Calculated properties

Formula & Symmetry & Functional & Elastic constant C44 [GPa] & Poisson's ratio (Hill average) & Longitudinal speed of sound in a polycrystal [km/s] & Transverse speed of sound in a polycrystal [km/s] & Elastic Debye temperature [K] \\
\hline
Pb3Ge2Si & No. 156 & PET-OMat-S (machine-learned potential) & 21.80 & 0.253 & 3.275 & 1.882 & 194.8 \\
RuIrGa2 & Fm-3m & DFT (PBEsol) & 104.4 & 0.308 & 5.356 & 2.822 & 394.3 \\